Computed values

| compound | space group | method | result |
|---|---|---|---|
| FeCoAl3 | P2/m | r²SCAN | conventional cell volume (Z = 2) 125.4 Å³ |
| La3Sn2Zn4 | C2/m | PET-OMat-S (machine-learned potential) | unit cell volume 459.6 Å³; number of formula units Z 2 |
| CuSnSr | P6_3/mmc | PET-OMat-S (machine-learned potential) | unit cell volume 164.7 Å³; number of formula units Z 2 |
| CoInO3 | P6_3/mmc | GGA-PBE | volume of the conventional unit cell (Z = 2) 114.5 Å³ |